Calculations on a Mg-for-Cu substitution in orthorhombic SrCuO$_2$ (substitution level 1/8) with DFT (r2SCAN) yield a lattice constant a of 3.581 Å, a lattice constant b of 16.27 Å, a lattice constant c of 3.929 Å, a mean distance from the doped site to its 4 nearest neighbours of 1.971 Å and a change in volume per atom of 0.379 %.
With r²SCAN + SOC, we obtain for C28H24N2O4S4 (P-1) a valence spin splitting of 0.00 meV, a valence spin splitting coefficient α of 0.00 eV Å, a conduction spin splitting of 0.00 meV and a conduction spin splitting coefficient α of 0.00 eV Å.
With DFT (r2SCAN), we obtain for Ni$_{20}$Sn$_3$B$_6$ (Fm-3m) a plasma frequency of 2.21 eV, a rms Fermi velocity of 1.75 ×10⁵ m/s and a resistivity times mean free path of 19.8 ×10⁻¹⁶ Ω m².
Calculations on Ge(111) with a CaZn$_2$P$_2$(0001) overlayer with r²SCAN+rVV10 with HSE06 band edges yield a valence offset (film less substrate) of -0.219 eV and a conduction offset (film less substrate) of 0.607 eV.
Calculations on CaIrGaMg (R3m) with hybrid DFT (HSE06) yield a computed band gap of 0.00 eV.
Calculations on La7Rh4Ir (Cm) with DFT (r2SCAN) yield a resistivity times mean free path along worst axis of 31.2 ×10⁻¹⁶ Ω m².
With DFT (r2SCAN), we obtain for In$_3$AlSb$_2$As$_2$ (R3m) (+2.4% biaxial strain parallel to (0001)) a density of states within about 0.2 eV of the Fermi level of 0.030 states/eV per atom, an energy relative to the unstrained cell of 11.08 meV/atom and a mean in-plane stress, positive in tension of 2.355 GPa.
With PBEsol on HSE06 bands + SOC, we obtain for BaCa2PSb (P4mm) an electron mobility at 300 K (mean over directions) of 40.40 cm²/(V s), an electron mobility at 300 K (in the basal plane) of 49.04 cm²/(V s) and an electron mobility at 300 K (along c) of 23.13 cm²/(V s).
Calculations on MgSc$_2$Ir (P4/mmm) (+1% biaxial strain parallel to (110)) with MS2 yield a density of states within about 0.2 eV of the Fermi level of 0.560 states/eV per atom and a mean Fermi velocity of 4.226 10⁵ m/s.
Calculations on Ti$_2$NbAl (Pm) with DFT (r2SCAN) yield a volume of 16.9 Å³ per atom.
With DFT (r2SCAN), we obtain for Bi$_3$TiTaO$_9$ (P2$_1$) a field gradient Vzz (Ti) of 2.23 ×10²¹ V/m², a field gradient's asymmetry (Ti) of 0.38, a quadrupole coupling size (Ti) of 13.3 MHz, a highest NQR line (Ti) of 2.82 MHz, a field gradient Vzz (Ta) of 9.14 ×10²¹ V/m² and a field gradient's asymmetry (Ta) of 0.29.
With hybrid DFT (HSE06), we obtain for B$_2$SeS$_2$ (I4$_1$md) a computed band gap of 3.00 eV.
Calculations on diyttrium trisulfide (R-3c) with SCAN yield a density of 3.59 g/cm³. In experiments on Y2S3 (δ, P21/m), the density is 3.87 g/cm³.
With DFT (r2SCAN), we obtain for LaMg$_5$In$_7$ (Imm2) an interband ε2 (0.5 eV) of 141, an interband ε2 (0.75 eV) of 85, an interband ε2 (1 eV) of 60, an interband ε2 (1.25 eV) of 48, an interband ε2 (1.5 eV) of 38 and an interband ε2 (2 eV) of 28.
Calculations on LiSrAlN2 (P21/c) with DD-r²SCANH with spin-orbit coupling yield an excess of the least direct gap over the band gap by DD-r2SCANH of 0.07 eV.
With DFT (r2SCAN), we obtain for La$_3$Zn$_2$Ge$_4$ (C2/m) a reflectance (450 nm) of 42 %, a reflectance (550 nm) of 47 %, a reflectance (633 nm) of 51 % and a reflectance (650 nm) of 52 %.
With DFT (r2SCAN), we obtain for Al(SeO$_4$)F (C2/c) (temp. 600 K) a lattice thermal conductivity of 3.2 W/(m K), an isotopically pure lattice thermal conductivity of 3.2 W/(m K), a lattice thermal conductivity in 100 nm grains of 2.9 W/(m K), a lattice thermal diffusivity of 1.0 mm²/s, an isochoric heat capacity of 3.07 MJ/(m³ K) and a heat capacity weighted anharmonic linewidth percent of frequency of 4.1.
Calculations on CuF3 (P6322) (-3% biaxial strain in the (10-10) plane) with DFT (r2SCAN) yield a volume of 10.3 Å³ per atom.
Calculations on NbNi$_4$Ga (C2/m) with DFT-PBEsol (remark: without LO-TO splitting) yield a top optical phonon of 305 cm⁻¹.
Calculations on Ti$_4$C$_2$SbTe (P-6m2) with DFT (r2SCAN) yield a unscreened plasma energy of free electrons of 3.87 eV, a least unscreened plasma energy over polarisations of 2.93 eV, a lowest plasmon of 19.43 eV, a plasmonic quality −ε1/ε2 at 633 nm of 0.14, a sunlight absorbed by an opaque piece of 44 % and a daylight through a 10 nm film of 34 %.
Calculations on Mo$_3$N (R-3c) (constrained to the Ti$_3$N lattice) with DFT (r2SCAN) yield a mean distance to the nearest neighbour of 2.098 Å and a mean distance from the Mo site to its 2 nearest neighbours of 2.098 Å.
Calculations on Pd$_4$AuAs (C2/m) with DFT (r2SCAN) yield a resistivity times mean free path along worst axis of 26.3 ×10⁻¹⁶ Ω m².
Calculations on Na3Ca2US6 (C2/m) with DFT (r2SCAN) yield a mean electron mass of 8.70 electron masses.
With DFT (r2SCAN), we obtain for CrRh4Ir (Cmmm) a computed band gap of 0.00 eV.
Calculations on Sr$_3$PtZn (P2$_1$/m) with DFT (r2SCAN) yield a states at Fermi level with spin-orbit coupling of 0.81 per eV per atom.
With r²SCAN + SOC, we obtain for p-type transport in Cu$_2$GeO$_3$ (Cc) (remark: The undoped crystal's own electrons and holes change the coefficient by 10 μV/K or more up to 10¹⁸ per cm³ at 300 K, up to 10²⁰ at 600 K and up to 10²¹ at 900 K, and the second set's often at heavier doping and lower temperature too. Those values, of which some even have their sign reversed, hang on the gap, and on giving electrons and holes the same relaxation time. r2SCAN usually makes a gap too narrow. HSE06 gives these bands a gap of 1.53 eV) a Seebeck coefficient at 600 K (doping 1e+18 per cm³) of -239 μV/K, a Seebeck coefficient at 600 K (doping 1e+19 per cm³) of -176 μV/K, a Seebeck coefficient at 600 K (doping 1e+20 per cm³) of 298 μV/K and a Seebeck coefficient at 600 K (doping 1e+21 per cm³) of 193 μV/K.
With r²SCAN with HSE06 band edges, we obtain for interstitial H in Ba2CaTeO6 (Fm-3m) (in the growth that favours it most) a formation energy with Fermi level in mid gap of 1.33 eV.
Calculations on InGaSb$_2$(001) [zincblende (100)] with a CdSnAs$_2$(100) overlayer, coincidence cell 3 with hybrid DFT (HSE06) (remark: not checked against measurements) yield a valence offset (film less substrate) of -0.47 eV and a conduction offset (film less substrate) of -0.40 eV.
Calculations on hexagonal gallium monotelluride with r²SCAN+rVV10 yield a mean linear thermal expansion (100 K) of 8.1 ppm/K, a mean linear thermal expansion (200 K) of 10.0 ppm/K, a mean linear thermal expansion (300 K) of 10.5 ppm/K, a mean linear thermal expansion (400 K) of 10.7 ppm/K, a mean linear thermal expansion (500 K) of 10.8 ppm/K and a mean linear thermal expansion (700 K) of 10.8 ppm/K.
With r²SCAN+rVV10 with HSE06 band edges, we obtain for monolayer PtTe$_2$ in contact with Ti$_3$C$_2$Cl$_2$ (remark: this method failed a lab check: a barrier's change between two contacts, against spectra) an electron barrier of 0.706 eV and a hole barrier of -0.0552 eV.
With r²SCAN+U shifted to the HSE06 gap, we obtain for Ba$_3$Cr$_2$PuO$_9$ (P-3m1) a refractive index at 589 nm (across c) of 2.53 and a refractive index at 589 nm (along c) of 2.68.
Calculations on In$_5$AlAs$_2$Sb$_4$ (P3m1) (-1% biaxial strain parallel to (0001)) with B3PW91 yield a computed smallest direct gap of 0.429 eV.